Simulation summary

Task: estimate the r2SCAN+U result for monoclinic LaMn4O(BO3)3 (space group Cm).
Answer: effective mass of electrons 0.53 m_e

Q: What does rev-vdW-DF2 give for CdI2-type SiS2 (under an applied pressure of 2 GPa)?
A: The effective mass of electrons is 0.35 m_e.

Q: What does r2SCAN meta-GGA give for monoclinic NaInP2O7 (space group C2)?
A: The effective mass of electrons is 0.48 m_e.

Task: estimate the r2SCAN+rVV10 result for Cs3Cu2Br5 (space group Pnma).
Answer: effective mass of electrons 0.37 m_e

Q: What does r2SCAN meta-GGA give for LuInO3 (space group R3c)?
A: The effective mass of electrons is 0.33 m_e.

Task: estimate the MS1 result for Na2HgSiS4 (space group I-42m).
Answer: effective mass of electrons 0.27 m_e

Task: estimate the DFT-LDA result for monoclinic ordered Mg0.75Hg0.25O (space group C2/m).
Answer: effective mass of electrons 0.24 m_e

Q: What does HSE06 hybrid DFT give for ScAgCr2O8 (space group I-4m2) (at 4 GPa)?
A: The effective mass of electrons is 1.22 m_e.

Task: estimate the r2SCAN+rVV10 result for monoclinic Tl2ZrI4Cl2 (space group C2/m).
Answer: effective mass of electrons 1.10 m_e

Q: What does r2SCAN+D3(BJ) give for monoclinic K2HOCl (space group P2_1/m)?
A: The effective mass of electrons is 0.46 m_e.

Task: estimate the DFT (PBEsol) result for monoclinic K2SnCd2Te4 (space group C2/m).
Answer: effective mass of electrons 0.26 m_e

Task: estimate the HLE16 result for trigonal SrRuFeO6 (space group P-31c).
Answer: effective mass of electrons 2.57 m_e

Q: What does HSE06 hybrid DFT give for triclinic Be2AlGaSi2P6 (space group P1) (remark: doubtful)?
A: The effective mass of electrons is 0.32 m_e.

Task: estimate the DFT (PBEsol) result for monoclinic Ba2Si3O8 (space group P2_1).
Answer: effective mass of electrons 0.45 m_e

Q: What does r2SCAN+U give for tetragonal CaLaFeO4 (space group I4mm)?
A: The effective mass of electrons is 11.00 m_e.

Q: What does HSE06 hybrid DFT give for monoclinic Sr5N2Se2 (space group C2/m) ((001) biaxial strain, ε = -1.5%)?
A: The effective mass of electrons is 0.28 m_e.